DFT results

r²SCAN+rVV10 gives Cd(BrO$_3$)$_2$·2H$_2$O in P2$_1$2$_1$2$_1$, #19 a hole mass (along a) of 24 m_e, a hole mass (along c) of 24 m_e and a hole mass (along b) of 27 m_e.
r²SCAN+rVV10 gives ReLiCsCl$_6$ in P312, #149 a field gradient Vzz (Cl) of 14.8 ×10²¹ V/m², a field gradient's asymmetry (Cl) of 0.16, a quadrupole coupling size (Cl) of 29.3 MHz and a highest NQR line (Cl) of 14.7 MHz.
r²SCAN + spin-orbit coupling predicts that HgInPSe in R3m (remark: The undoped crystal's own electrons and holes change the coefficient by 10 μV/K or more up to 10¹⁸ per cm³ at 300 K, up to 10¹⁹ at 600 K and up to 10¹⁹ at 900 K, and the second set's often at heavier doping and lower temperature too. Those values, of which some even have their sign reversed, hang on the gap, and on giving electrons and holes the same relaxation time. r2SCAN usually makes a gap too narrow. HSE06 gives these bands a gap of 0.55 eV) has a undoped Seebeck coefficient (300 K) of -266 μV/K, a undoped Seebeck coefficient (600 K) of -144 μV/K and a undoped Seebeck coefficient (900 K) of -104 μV/K.
r²SCAN+rVV10 shifted to the HSE06 gap gives Y$_2$CeCs$_2$S$_6$ in C2/m, #12 a refractive index at long wavelengths of 2.15, an electronic permittivity of 4.62, a refractive index at 589 nm of 2.29, a birefringence at long wavelengths of 0.157, a birefringence at 589 nm of 0.237 and an onset of direct absorption at 1 per μm of 2.75 eV.
r²SCAN gives ordered Mg$_{0.75}$Zn$_{0.25}$Se in P-43m, #215 a band gap's slope at 300 K (by vibrations at a fixed lattice) of -0.69 meV/K, a band gap's zero point shift (by vibrations at a fixed lattice) of -130 meV and a band gap's shift at 300 K (by vibrations at a fixed lattice) of -276 meV.
r²SCAN predicts that Pd$_4$LaAs$_2$ in Cmmm, #65 has a unscreened plasma energy of free electrons of 4.45 eV, a least unscreened plasma energy over polarisations of 4.18 eV, a lowest plasmon of 13.14 eV, a plasmonic quality −ε1/ε2 at 633 nm of 0.00, a sunlight absorbed by an opaque piece of 45 % and a daylight through a 10 nm film of 31 %.
r²SCAN with HSE06 band edges predicts that a gallium monovacancy ($\mathrm{V_{Ga}}$) in Ga$_2$Ca$_3$P$_4$ in C2/c, #15 (at the defect's most favorable μ limit) (remark: further charges may be stable) has a formation energy with Fermi level at valence band top (charge +3) of 2.15 eV, a formation energy with Fermi level at valence band top (charge +2) of 2.21 eV, a formation energy with Fermi level at valence band top (charge +1) of 1.92 eV, a formation energy with Fermi level at valence band top (charge -1) of 2.66 eV, a formation energy with Fermi level at valence band top (charge -2) of 3.47 eV and a formation energy with Fermi level at valence band top (charge -3) of 4.08 eV.
r²SCAN gives IrScSb in F-43m, #216 a bulk modulus of 136 GPa.
r²SCAN gives Rh$_2$Mg$_2$Y in P4/mbm, #127 a reflectance (450 nm) of 56 %, a reflectance (550 nm) of 53 %, a reflectance (633 nm) of 53 % and a reflectance (650 nm) of 52 %.
r²SCAN + spin-orbit coupling gives n-type conduction in Ag$_3$AsS$_4$ in Pmn2$_1$, #31 (remark: The undoped crystal's own electrons and holes change the coefficient by 10 μV/K or more up to 10¹⁸ per cm³ at 900 K, and the second set's often at heavier doping and lower temperature too. Those values hang on the gap, and on giving electrons and holes the same relaxation time. r2SCAN usually makes a gap too narrow. HSE06 gives these bands a gap of 1.56 eV) a Seebeck coefficient at 300 K (doping 1e+18 per cm³) of -276 μV/K, a Seebeck coefficient at 300 K (doping 1e+19 per cm³) of -111 μV/K and a Seebeck coefficient at 300 K (doping 1e+20 per cm³) of -33 μV/K.
r²SCAN predicts that AuCuLa$_2$ in Amm2, #38 has a volume of 27 Å³ per atom.
r²SCAN predicts that NbNi$_2$Si in P6$_3$/mmc, #194 has a density of 7.74 g/cm³, an energy above competing phases of 92 meV/atom, a cohesive energy of 5.64 eV/atom and a states at Fermi level of 0.75 per eV per atom.